First-principles data

* amorphous Si63Ti25B12 oxide: r²SCAN+rVV10 (remark: a learned potential made the glass) vibrational entropy S_vib at room temperature 1.82 k_B per atom, zero-point energy (ZPE) 100 meV atom⁻¹
* amorphous Si0.64Al0.25P0.11O1.93: r²SCAN+rVV10 (remark: a learned potential made the glass) vibrational entropy S_vib at room temperature 1.72 k_B per atom, zero-point energy (ZPE) 102 meV atom⁻¹
* amorphous Si51Al49 oxynitride with 31% N: r²SCAN+rVV10 (remark: a learned potential made the glass) vibrational entropy S_vib at room temperature 1.49 k_B per atom, zero-point energy (ZPE) 100 meV atom⁻¹
* amorphous Ge–Si–S (50 at.% Ge, 20 at.% Si and 30 at.% S): r²SCAN+rVV10 (remark: a learned potential made the glass) vibrational entropy S_vib at room temperature 3.57 k_B per atom, zero-point energy (ZPE) 42.1 meV atom⁻¹
* Fe0.54Ni0.18B0.1P0.18 glass: r2SCAN (remark: a learned potential made the glass) vibrational entropy S_vib at room temperature 3.20 k_B per atom, zero-point energy (ZPE) 45.4 meV atom⁻¹
* amorphous Ge0.25Se0.08S0.67: r²SCAN+rVV10 (remark: a learned potential made the glass) vibrational entropy S_vib at room temperature 3.84 k_B per atom, zero-point energy (ZPE) 41.8 meV atom⁻¹
* amorphous Ge0.11Te0.89: r²SCAN+rVV10 (remark: a learned potential made the glass) vibrational entropy S_vib at room temperature 6.11 k_B per atom, zero-point energy (ZPE) 17.2 meV atom⁻¹
* amorphous Sb34As13Se53: r²SCAN+rVV10 (remark: a learned potential made the glass) vibrational entropy S_vib at room temperature 5.34 k_B per atom, zero-point energy (ZPE) 22.6 meV atom⁻¹